Simulation summary

U2PtC2 (space group I4/mmm), (101) surface, ending in U over C | DFT-r2SCAN | outward relaxation of surface U atoms relative to the slab center -0.13 angstrom
stannite Cu2ZnGeS4 (space group I-42m), (101) surface, ending in half a plane of Zn over S | DFT-r2SCAN | outward relaxation of surface Zn atoms relative to the slab center -1.18 angstrom
rock-salt AgCl (space group #225), (311)-oriented surface, half a plane of Cl termination above Ag | DFT-r2SCAN | outward relaxation of surface Cl atoms relative to the slab center -0.11 angstrom
orthorhombic Br4 Cs2 Mn1 (space group #62), (100)-oriented surface, Cs termination above Br and Cs | r2SCAN+U+rVV10 | outward relaxation of surface Cs atoms relative to the slab center -0.08 angstrom
cubic Gd2O3, (111)-oriented surface, 3 O termination above 3 O and 3 O | DFT-r2SCAN | outward relaxation of surface O atoms relative to the slab center -0.10 angstrom
trigonal ordered Ba0.5Ca0.5CO3 (space group #150), (10-10)-oriented surface, O termination above O and Ca | DFT-r2SCAN | outward relaxation of surface O atoms relative to the slab center -0.21 angstrom
Na2Ni(SO4)2·4H2O (space group P21/c), (011) surface, ending in half a plane of O over half a plane of O, half a plane of O and Na | r2SCAN+U | outward relaxation of surface O atoms relative to the slab center -0.24 angstrom
orthorhombic Ag1 Ca1 Mg2 (space group #63), (010)-oriented surface, Ca termination above 2 Mg | DFT-r2SCAN | outward relaxation of surface Ca atoms relative to the slab center -0.11 angstrom
tetragonal Ag2 Cd1 Si1 Te4 (space group #121), (001)-oriented surface, half a plane of Ag termination above 2 Te | r2SCAN+rVV10 | outward relaxation of surface Ag atoms relative to the slab center -1.32 angstrom
TaNb2Mo3 (space group P4/mmm), (103) surface, ending in TaNb2Mo3 over TaNb2Mo3 | DFT-r2SCAN | outward relaxation of surface Nb atoms relative to the slab center -0.05 angstrom | outward relaxation of surface Mo atoms relative to the slab center -0.05 angstrom | outward relaxation of surface Ta atoms relative to the slab center -0.08 angstrom
orthorhombic K2 S3 (space group #36), (010)-oriented surface, S termination above 2 S | r2SCAN+rVV10 | outward relaxation of surface S atoms relative to the slab center 0.02 angstrom